{"formula": "CuCo", "sg": "R-3m", "xc": "LDA", "remark": "other calculations of this phase find no net moment", "total spin moment [μB per formula unit]": 1.63}
{"formula": "cadmium selenide", "sg": "Pa-3", "xc": "HSE06", "total spin moment [μB per formula unit]": 0.00}
{"formula": "Fe5Pt4Pd", "sg": "P2/m", "xc": "r2SCAN", "remark": "another spin order may be lower", "magnetic moment [μB per formula unit]": 17.75}
{"formula": "CuMgO2", "sg": "Cmme", "xc": "HSE06", "magnetic moment per formula unit [μB]": 0.00}
{"formula": "ZnLiNaGeSe4", "sg": "I-4", "xc": "r2SCAN+rVV10", "magnetic moment [μB per formula unit]": 0.00}
{"formula": "LuCsO2", "sg": "R-3m", "xc": "r2SCAN", "net moment [μB per formula unit]": 0.00}
{"formula": "Nb2TiB4", "sg": "Immm", "xc": "r2SCAN", "net moment [μB/formula unit]": 0.00}
{"formula": "VCuTl2O4", "sg": "P21", "xc": "PBE+U", "total spin moment [μB/formula unit]": 0.00}
{"formula": "AlHf2Si", "sg": "Amm2", "xc": "r2SCAN", "net moment per formula unit [μB]": 0.00}
{"formula": "Ni7Al", "sg": "I4/mmm", "xc": "PBEsol", "magnetic moment [μB/formula unit]": 2.62}
{"formula": "PtFe2B3", "sg": "Cmcm", "xc": "LDA", "remark": "not the ground state", "magnetic moment [μB/formula unit]": 1.05}
{"formula": "BaMgSbF", "sg": "P4/nmm", "xc": "r2SCAN", "net magnetic moment [μB per formula unit]": 0.00}
{"formula": "copper selenite", "sg": "P-1", "xc": "r2SCAN", "total spin moment per formula unit [μB]": 0.00}
{"formula": "pyrophanite (manganese titanate)", "sg": "R-3", "xc": "revPBE+D3", "remark": "D3 may have made this false; in its own antiferromagnetic order", "magnetic moment per formula unit [μB]": 0.00}
{"formula": "Ta2IrCo3Ni2", "sg": "Cmmm", "xc": "AM05", "remark": "another spin order may be lower", "total spin moment [μB/formula unit]": 1.4}
{"formula": "SnTiSr2O6", "sg": "Fm-3m", "xc": "r2SCANh", "magnetic moment [μB/formula unit]": 0.00}